DFT results

Ba2Pt2Ga3Sn (Cm) was studied in r2SCAN, where its elastic constant (C46) equals 0.7 GPa.
Within r²SCAN+rVV10, MgHgSe2 (C2/m) is found to have a bulk modulus of 34 GPa.
Within Boltzmann equation in r²SCAN+U, Na3MoO4 (Pmn21) (remark: without scattering by spins) is found to have a ratio of the best direction's lattice thermal conductivity to the worst's at 300 K by the Boltzmann equation in r2SCAN+U of 1.45, a lattice thermal conductivity in its worst direction at 300 K by the Boltzmann equation in r2SCAN+U of 2.64 W/(m K) and a mean lattice thermal conductivity in r2SCAN+U at 300 K of 3.40 W/(m K).
MoTc4Si3 (C2/m) was studied in r2SCAN, where its spread of the superconducting gap over the Fermi surface in r2SCAN, with any correction for spin-orbit coupling equals 43 %, its London penetration depth without defects in r2SCAN, with any correction for spin-orbit coupling equals 106 nm, its coherence length without defects in r2SCAN, with any correction for spin-orbit coupling equals 9 nm, its product of λ and the phonons' mean square energy in r2SCAN, with any correction for spin-orbit coupling equals 439 meV² and its logarithmic mean energy of the phonons that couple in r2SCAN, with any correction for spin-orbit coupling equals 16.3 meV.
Within r2SCAN, LaFeIn5 (P4/mmm) is found to have a resistivity times mean free path along worst axis of 31.1 ×10⁻¹⁶ Ω m².
Within r2SCAN, Ni15SnSb4 (P4/mmm) is found to have a states at the Fermi level per eV per atom of its element (Ni 3d) of 0.87, a states at the Fermi level per eV per atom of its element (Sn 5s) of 0.018, a states at the Fermi level per eV per atom of its element (Sn 5p) of 0.27, a states at the Fermi level per eV per atom of its element (Sb 5s) of 0.019 and a states at the Fermi level per eV per atom of its element (Sb 5p) of 0.57.
Within r2SCAN, Ba2Ni4CuSi4 (C2/m) is found to have a plasma frequency of 3.42 eV, a rms Fermi velocity of 3.62 ×10⁵ m/s, a resistivity times mean free path of 17.3 ×10⁻¹⁶ Ω m², a lowest plasma frequency of 2.07 eV, a highest plasma frequency of 4.61 eV and a resistivity times mean free path along best axis of 10.2 ×10⁻¹⁶ Ω m².
Within r2SCAN, Li3Gd(BO3)2 (P21/c) (at 600 K) is found to have a frequency below which heat is carried in 100 nm grains (50%) of 56 cm-1 and a frequency below which heat is carried in 100 nm grains (90%) of 178 cm-1.
MgZr2Al3 (R-3m) was studied in r2SCAN, where its colour CIELAB (L*) equals 79, its colour CIELAB (a*) equals 1, its colour CIELAB (b*) equals 1 and its colour CIELAB (C*) equals 2.
Within r2SCAN, Hf4MnIn3 (P4/mmm) is found to have a reflectance (450 nm) of 47 %, a reflectance (550 nm) of 46 %, a reflectance (633 nm) of 48 % and a reflectance (650 nm) of 48 %.
Mn7Co (Im-3m) was studied in r2SCAN, where its electrons per atom (filled shells, Mn 3d) equals 5.6, its band centre from the Fermi level (filled shells, Mn 3d) equals -3.43 eV, its electrons per atom (filled shells, Co 3d) equals 7.8 and its band centre from the Fermi level (filled shells, Co 3d) equals -2.23 eV.
Within r2SCAN, Zr2Mn3Os (P63/mmc) is found to have a surface energy of the lowest termination of the easiest face of 1.75 J/m² and a work function of the lowest termination of the easiest face of 4.03 eV.